Calculated properties

Ag3Mn4ZrO12 (Im-3) was studied in HSE06 hybrid DFT, where its max abs(m) in Mn atomic spheres equals 3.12 Bohr magnetons, its max abs(m) in Ag atomic spheres equals 0.43 Bohr magnetons and its max abs(m) in O atomic spheres equals 0.16 Bohr magnetons. Within r2SCAN+rVV10, Ni3Se4 (R-3m) is found to have a N(E_F) of 0.39 per eV per atom. Within r2SCAN meta-GGA, Ba3Sr2Ca4 (C2/m) is found to have an average partial charge on barium by Bader partitioning of 0.45 e, an average partial charge on strontium by Bader partitioning of 0.12 e and an average partial charge on calcium by Bader partitioning of -0.40 e. GaTeSe2 (P1, no. 1) was studied in HSE06 hybrid DFT, where its calculated lowest direct bandgap equals 1.65 eV, its calculated E_g^SOC equals 1.41 eV and its calculated SOC-corrected minimum direct gap equals 1.67 eV.